Calculated properties

DFT-r2SCAN predicts that La3SbO3 (Pnma) has a unit cell volume (56 atoms) of 1248 Å³. DFT-HSE06 gives α-EuB2O4 a unit cell volume of 350.8 Å³ and a number of atoms in the cell of 28. DFT-r2SCAN gives Nb4AlC3 (P63/mmc) a unit cell volume (16 atoms) of 207.5 Å³ and a volume per atom of 12.97 Å³. DFT-HSE06 predicts that Cs2SnCl5Br (I4mm) has a unit cell volume (Z = 2) of 619.0 Å³ and a volume per atom of 34.39 Å³. DFT-PBEsol predicts that Ag5NiSn2 (Pmm2) has a unit cell volume (Z = 1) of 137.3 Å³. DFT-r2SCAN gives InGa4Al2P7 (R3m) a unit cell volume (hexagonal axes) of 884.5 Å³, a number of atoms in the cell of 42 and a volume per atom of 21.06 Å³. TPSS gives WSi (P213) a unit cell volume of 114.1 Å³ and a number of formula units Z of 4. MACE-MPA-0 (machine-learned potential) gives LaYO3 (P3m1) a unit cell volume of 228.5 Å³ and a number of formula units Z of 3. PET-OMat-S (machine-learned potential) predicts that V4CuZn (P4/mmm) has a unit cell volume of 79.63 Å³ and a number of atoms in the cell of 6. DFT-r2SCAN predicts that MnCu2 (P-3m1) has a unit cell volume of 37.32 Å³, a number of formula units Z of 1 and a volume per atom of 12.44 Å³. DFT-PBEsol predicts that Ti2TaRh3 (P4/mmm) has a unit cell volume of 88.34 Å³ and a number of formula units Z of 1. PET-OMat-S (machine-learned potential) predicts that ScCo2Ga2 (I4/mmm) has a unit cell volume (10 atoms) of 152.6 Å³. PET-MAD-S 1.6 (machine-learned potential) predicts that In2AlNSb2 (I-4m2) has a unit cell volume of 306.5 Å³ and a number of formula units Z of 2. PET-OMAD-S (machine-learned potential) predicts that NbO2 (C2/m) has a unit cell volume of 318.7 Å³ and a number of formula units Z of 8. DFT-r2SCAN gives Ra7BaPt (Immm) a unit cell volume of 2356 Å³ and a number of atoms in the cell of 36. DFT-PBE predicts that YOCl (P4/nmm) has a unit cell volume (6 atoms) of 103.2 Å³. vdW-DF2 gives zircon-type ScPO4 (I41/amd) a unit cell volume (Z = 4) of 266.2 Å³. DFT-PBE gives La2FeCo17Ge8 (Fmmm) a unit cell volume of 1492 Å³, a number of atoms in the cell of 112 and a volume per atom of 13.32 Å³. DFT-PBEsol gives PdCu2Ag (P4/mmm) a unit cell volume of 53.98 Å³ and a number of atoms in the cell of 4. PW91 gives Ba2PbSnO6 (P4/mmm) a unit cell volume (10 atoms) of 158.8 Å³. DFT-r2SCAN gives NbTiB4 (P6/mmm) a unit cell volume (Z = 1) of 53.17 Å³. DFT-r2SCAN gives Mg6SbPN2 (P4/mmm) a unit cell volume of 153.5 Å³, a number of formula units Z of 1 and a volume per atom of 15.35 Å³. r2SCAN+D4 gives GaAl2Sb3 (P63mc) a unit cell volume (Z = 2) of 348.0 Å³ and a volume per atom of 29.00 Å³. r2SCAN+rVV10 gives C9H19O4PSi (P21) a unit cell volume of 628.3 Å³ and a number of formula units Z of 2.